{"formula": "zinc indium selenide", "sg": "No. 111", "case": "(001) biaxial strain, ε = -2%", "xc": "HISS", "calculated E_gap [eV]": 2.3, "experimental value": "unstrained ZnIn2Se4 (phase not stated): band gap 1.82 eV (single crystal, photoelectric measurements)"}
{"formula": "BaLaNaS3", "sg": "No. 63", "xc": "HSE", "calculated E_gap [eV]": 3.0}
{"formula": "Y2AuSn2", "sg": "No. 12", "xc": "r²SCAN", "calculated E_gap [eV]": 0.0}
{"formula": "VBiTe", "sg": "No. 31", "xc": "GGA-PBEsol", "remark": "not the ground state", "calculated E_gap [eV]": 0.0}
{"formula": "LaSc3As4", "sg": "No. 65", "case": "in the LaY3As4 lattice", "xc": "HSE", "calculated E_gap [eV]": 0.0}
{"formula": "AuTaS2", "sg": "No. 194", "xc": "r²SCAN", "calculated E_gap [eV]": 0.0}
{"formula": "SrRhN", "sg": "No. 131", "xc": "HSE", "calculated E_gap [eV]": 0.0}
{"formula": "Ti8Nb", "sg": "No. 139", "xc": "r²SCAN", "calculated E_gap [eV]": 0.0}
{"formula": "C16H19OP", "sg": "No. 7", "xc": "r2SCAN+rVV10", "calculated E_gap [eV]": 4.2}
{"formula": "RbCl2F", "sg": "No. 123", "xc": "HSE", "calculated E_gap [eV]": 4.2}
{"formula": "SrCa2Te3", "sg": "P-3m1", "xc": "HSE", "calculated E_gap [eV]": 2.4}
{"formula": "Y2Ti3O9", "sg": "No. 62", "xc": "HSE", "calculated E_gap [eV]": 3.9}
{"formula": "Mn2Ga2Si (0001)", "sg": "No. 164", "case": "10.0 Å thick", "xc": "PBEsol+DMFT", "calculated E_gap [eV]": 0.0}
{"formula": "Pb5C4Ge", "sg": "No. 8", "xc": "HSE", "calculated E_gap [eV]": 0.0}
{"formula": "BaMgAl", "sg": "No. 139", "case": "uniaxial [110] strain of -2%", "xc": "HSEsol", "calculated E_gap [eV]": 0.0}
{"formula": "cesium hexatantalate", "sg": "No. 87", "xc": "DD-r2SCANH with spin-orbit coupling", "calculated E_gap [eV]": 6.8}